Simulation summary

C2H4B6O7 [C2] was studied in GGA-PBE, where its net magnetic moment equals 0.00 μB per atom. Within r²SCAN, SrPtAl<sub>3</sub> [#107] is found to have a density of 5.82 g/cm³, an energy above competing phases of 66 meV/atom, a cohesive energy of 4.38 eV/atom and a states at Fermi level of 0.40 per eV per atom. Within r²SCAN+rVV10 with independent particles and HSE06's gap, LiCaP [#129] is found to have an electronic permittivity by independent particles of 7.18, a spread of the onset of absorption between polarisations of 0.53 eV and an absorption coefficient at 589 nm of 5.57 per μm. trigonal YBiCu2S4 [P3m1] was studied in r²SCAN, where its density equals 5.48 g/cm³. Ta22Cd5C22 [I4/mmm] was studied in r²SCAN, where its volume equals 12.3 Å³ per atom. K<sub>2</sub>NiF<sub>5</sub> [#123] (transition: Néel) was studied in r²SCAN+U fit to orders, where its Curie-Weiss temperature by the fit to orders equals -324 K. O3-NaScO<sub>2</sub> was studied in r²SCAN, where its computed least direct gap equals 5.25 eV. Within PET-OMAD-S (machine-learned potential), BaLaAl2Si2 [P6/mmm] (2 + 2 superlattice) is found to have a shear modulus (Hill average) of 30.58 GPa, a Young's modulus (Hill average) of 76.31 GPa, an elastic constant C11 of 97.86 GPa, an elastic constant C12 of 43.62 GPa, an elastic constant C13 of 25.49 GPa and an elastic constant C33 of 76.72 GPa. Within PBEsol, quasi-harmonic to first order, HfZr [#62] is found to have a mean linear thermal expansion at 300 K by PBEsol of 6.5 10⁻⁶/K, a mean linear thermal expansion from 300 to 1000 K by PBEsol of 6.8 10⁻⁶/K and a mean Grüneisen parameter at 300 K by PBEsol of 1.11. SrAg<sub>2</sub>Tl [#51] was studied in PBEsol with the coupling to phonons, where its Sommerfeld coefficient γ equals 5.13 mJ/(mol K²). Within VASP (PBEsol with hybrid band edges), SnS, doped with 10^15.6 cm⁻³ Na, grown at 300 °C with anion share 1 and 10^0 bar of hydrogen, annealed at 250 °C (remark: hydrogen from H2 or its compound with the anion, whichever gives it the lower chemical potential) is found to have a log10 of the holes per cm³ of 18.29, an acceptor level of 0.00140 eV, a log10 of the solubility per cm³ of 19.70 and a supersaturation of -0.646 eV. Within GGA-PBE, BaRh<sub>2</sub>B<sub>2</sub>C [#139] is found to have a shear modulus of 47 GPa and a Young's modulus of 128 GPa.